DFT results

According to r²SCAN+rVV10, TlCu2I3 (Cmcm) has a magnetic moment of 0.00 μB per formula unit.
According to r²SCAN+rVV10, Ti2VMoTe5 (P2_1/m) (remark: the magnetic order is undecided) has a net magnetic moment per formula unit of 0.57 μB.
According to r²SCAN, Nb3Zn3N (Fd-3m) has a net moment of 0.00 μB/formula unit.
At the r²SCAN level, CoAlB3O7(OH) (P-43m) shows a net moment of 0.00 μB per formula unit.
At the r²SCAN level, CsSc16N16 (P-42m) shows a total spin moment per formula unit of 0.00 μB.
At the r²SCAN level, Na3LiPd2Hg2 (I-42d) shows a total spin moment of 0.00 μB/formula unit.
According to r²SCAN, Pd8Au2Ge (C2/m) has a total spin moment per formula unit of 0.00 μB.
According to r²SCAN, SbBO4 (I-4) has a magnetic moment of 0.00 μB/formula unit.
At the r²SCAN level, TbRhBi (P6_3mc) (remark: 4f moments left out) shows a magnetic moment per formula unit of 0.00 μB.
At the LDA level, Co2PdNi2 (I4mm) (remark: another spin order may be lower) shows a net magnetic moment of 4.88 μB per formula unit.
According to r²SCAN, Sc4Ti2O3N3 (P-3m1) has a magnetic moment per formula unit of 0.00 μB.
At the r²SCAN level, K4Ta3NbO12 (R-3m) shows a net moment per formula unit of 0.00 μB.